{"compound": "LaRuSi3", "space_group": "I4mm", "method": "DFT-r2SCAN", "incompressibility [GPa]": 120}
{"compound": "Heusler Pd2TiSn", "space_group": "Fm-3m", "method": "DFT (LDA)", "formation energy per atom [eV/atom]": -0.64}
{"compound": "Ba4HfRu3O12(0001)", "space_group": "R-3m", "system": "Ru-terminated, with Ba beneath and, on the other side, terminated by 3 O, with Ba and Ru beneath", "method": "DFT-r2SCAN", "mean E_surf [J m-2]": 1.47, "mean direction-averaged surface stress (tensile positive) [N/m]": -1.6}
{"compound": "Li2Mn3PuS6", "space_group": "C2/m", "method": "DFT-r2SCAN", "mean net atomic charge of Li from Bader analysis [e]": 0.90, "mean net atomic charge of Mn from Bader analysis [e]": 1.30, "mean net atomic charge of Pu from Bader analysis [e]": 1.89, "mean net atomic charge of S from Bader analysis [e]": -1.27}
{"compound": "Ni2P", "space_group": "Fm-3m", "method": "DFT-r2SCAN", "formation energy per atom [eV/atom]": -0.52, "expt.": "Ni2P (P-62m): formation enthalpy = -44 kcal/mol (298 K)"}
{"compound": "Cs2Cu2ThSe4", "space_group": "C2/m", "method": "r²SCAN+rVV10", "nearest-neighbour bond length d(Cu–Se) [Å]": 2.46, "nearest-neighbour bond length d(Th–Se) [Å]": 2.89, "nearest-neighbour bond length d(Cs–Se) [Å]": 3.52}
{"compound": "Sr2RhIr", "space_group": "Amm2", "method": "DFT-r2SCAN", "unscreened plasma frequency [eV]": 3.24, "root-mean-square Fermi velocity [×10⁵ m/s]": 4.83, "figure of merit ρ0λ [×10⁻¹⁶ Ω m²]": 23.1, "ħω_p,min [eV]": 2.62, "maximum plasma frequency [eV]": 3.99, "product of resistivity and electron mean free path along the most favourable axis [×10⁻¹⁶ Ω m²]": 15.2}
{"compound": "Li6Pb4TaNbN8", "space_group": "C2", "system": "on the lattice of Li6Ba4TaNbN8", "method": "DFT-HSE06", "computed band gap [eV]": 1.70}
{"compound": "La4SnAs2S", "space_group": "P2/m", "method": "r²SCAN+rVV10", "C11 [GPa]": 116, "C12 [GPa]": 36.7, "C13 [GPa]": 46.3, "C22 [GPa]": 108, "C23 [GPa]": 51.6, "C33 [GPa]": 101}
{"compound": "Ag2Sc2S3Se", "space_group": "C2", "system": "+1% biaxial strain in the (001) plane", "method": "DFT-r2SCAN", "minimum optical phonon frequency ω_min at the Γ point (imaginary modes negative) [cm^-1]": 27.19, "ε∞ (isotropic average)": 6.040, "n∞ (orientational average)": 2.458}
{"compound": "LaMgMnSi2", "space_group": "I-4m2", "method": "r²SCAN + SOC", "orbital magnetic moment of lanthanum with spins along c [μ_B]": -0.001}
{"compound": "Cu3GeS4", "space_group": "I-42m", "method": "DFT-r2SCAN", "absorption cross section per unit volume of a small sphere in water from 400 to 700 nm [μm²/μm³]": 7.1, "absorption cross section per unit volume of a small sphere in water from 700 to 1350 nm [μm²/μm³]": 16}
{"compound": "La3Cu2Zn", "space_group": "P4/mmm", "system": "(110) surface, 7.7 Å film", "method": "DFT-r2SCAN", "work function Φ [eV]": 2.94}
{"compound": "ScNiCu", "space_group": "Imma", "method": "r²SCAN+rVV10", "atomic volume [Å3/atom]": 13.9}
{"compound": "CuInSiS4", "space_group": "I-4", "system": "at 300 K", "method": "DFT-r2SCAN", "phonon frequency below which 50% of the heat is carried for a grain size of 100 nm [cm^-1]": 50, "phonon frequency below which 90% of the heat is carried for a grain size of 100 nm [cm^-1]": 70}
{"compound": "VNi2Pd", "space_group": "I4/mmm", "method": "DFT-r2SCAN", "remark": "metallic, and in good metals electrons carry most of the heat", "ratio of bulk to shear moduli (K/G)": 2.42, "longitudinal speed of sound [km s⁻¹]": 5.93, "vt [km s⁻¹]": 3.06, "Debye sound velocity vD [km s⁻¹]": 3.43, "characteristic Debye temperature Θ [K]": 445, "amorphous limit of the lattice thermal conductivity [W/(m K)]": 1.3}
{"compound": "MnSn2Br6", "space_group": "C2/m", "method": "r²SCAN+U+rVV10", "size of the spin moment per manganese atom with spin-orbit interaction included [μ_B]": 4.53}
{"compound": "C14H18N4O2S2Si", "space_group": "C2", "method": "DFT-HSE06", "computed band gap [eV]": 3.50}
{"compound": "La2Ni4GaSb3", "space_group": "P-4m2", "method": "DFT-r2SCAN", "nearest-neighbour bond length d(Ni–Ga) [Å]": 2.50, "nearest-neighbour bond length d(Ni–Sb) [Å]": 2.50, "nearest-neighbour bond length d(La–Sb) [Å]": 3.31}
{"compound": "film of orthorhombic PbZrO3(001) on tetragonal AgAlS2(101)", "method": "r²SCAN+rVV10", "work of separation per unit area [J m-2]": 1.51, "shortest interatomic distance across the interface [Å]": 1.76, "interface dipole Δ [eV]": -2.06}
{"compound": "TlAu2PO4", "space_group": "I-42m", "method": "revTPSS", "lowest photon energy hν with α ≥ 10 μm⁻¹ [eV]": 1.925, "reflectance R at λ = 589 nm [%]": 26.87, "real refractive index (589 nm)": 2.989, "extinction coefficient κ (λ = 589 nm)": 0.661, "real refractive index (193 nm)": 1.876, "extinction coefficient κ (λ = 193 nm)": 1.332}
{"compound": "CaAu4Bi2", "space_group": "R-3m", "method": "PET-MAD-S 1.6 (machine-learned potential)", "remark": "without LO-TO splitting", "ω_max(Γ) [cm^-1]": 181}
{"compound": "RbAgInBr6", "space_group": "C2", "method": "r²SCAN+rVV10", "formation energy per atom [eV/atom]": -0.96}
{"compound": "YWO4", "space_group": "Cmmm", "method": "DFT-PBEsol", "atomic volume [Å3/atom]": 12.9}
{"compound": "CsPbI3", "space_group": "Cmcm", "system": "+0.8% biaxial strain in the (001) plane", "method": "B3LYP", "computed minimum direct band gap [eV]": 3.541, "median optical transition energy E_med [eV]": 5.967}
{"compound": "Ti13Nb4O4N15(0001)", "space_group": "P-3m1", "method": "DFT-r2SCAN", "surface energy σ [J m-2]": 0.05}
{"compound": "Y3Mg4Pt4", "space_group": "Immm", "method": "DFT-r2SCAN", "real part of the relative permittivity at 633 nm": -10, "imaginary part of the dielectric constant at a wavelength of 633 nm": 16}
{"compound": "Nb3Ta", "space_group": "Fm-3m", "method": "DFT-r2SCAN", "ρ [g/cm^3]": 10.58, "average nearest-neighbor distance ⟨dNN⟩ [Å]": 2.861, "a-axis lattice constant [Å]": 6.608, "average distance from the Ta site to its 8 nearest neighbors [Å]": 2.861}
{"compound": "Pb3SnO6", "space_group": "R-3", "method": "DFT-r2SCAN", "computed minimum direct band gap [eV]": 1.772}
{"compound": "Ca5Hg3", "space_group": "I4/mcm", "method": "DFT-r2SCAN", "formation energy per atom [eV/atom]": -0.48, "expt.": "formation enthalpy = -360 kJ/mol (298 K, Knudsen effusion mass spectrometry)"}
{"compound": "Cu2In2O5", "space_group": "Pna2_1", "method": "DFT-r2SCAN", "root-mean-square displacement of Cu along one axis at 298 K [Å]": 0.077, "root-mean-square displacement of In along one axis at 298 K [Å]": 0.067, "root-mean-square displacement of O along one axis at 298 K [Å]": 0.077}
{"compound": "C28H2O10N28S4", "space_group": "P-1", "method": "G0W0 from r²SCAN, before the exciton", "computed G₀W₀ quasiparticle gap (excitonic effects neglected) [eV]": 4.70}